Computed values

Mo5Si2N4Te6S2 (space group P3, No. 143) by MPB, on r2SCAN with the gap of HSE06 -> minimum pitch between two waveguides at 1550 nm 932 nm
defect chalcopyrite cadmium gallium telluride by MPB, on r2SCAN+rVV10 with the gap of HSE06 -> minimum pitch between two waveguides at 1550 nm 1238 nm